First-principles data

| Compound | Space group | Method | Result |
|---|---|---|---|
| La4Ga2Pb3Ge3 | C2 | HSE06 | conventional cell volume 657.9 Å³; number of formula units Z 2 |
| rock-salt CNb | Fm-3m | LDA | conventional cell volume (Z = 4) 86.92 Å³; volume per atom 10.86 Å³ |